According to GFN1-xTB (tight binding), Ga2AlBAs4 (P3m1) has a volume of the conventional unit cell (Z = 1) of 164.9 Å³.